First-principles data

[r²SCAN+rVV10] Ni3AgCu4 (Pmm2): volume of the conventional unit cell (Z = 1) = 93.06 Å³
[r²SCAN+rVV10] TaPt4SSe9 (P3m1): volume of the conventional unit cell = 327.4 Å³, number of atoms in the cell = 15
[r²SCAN+U, at 300 K with vibrations] mcconnellite (copper(I) chromite): volume of the conventional unit cell (hexagonal axes, 12 atoms) = 132.0 Å³
[PET-MAD-S 1.6 (machine-learned potential)] LiCaSn2 (F-43m): volume of the conventional unit cell = 419.9 Å³, number of formula units Z = 4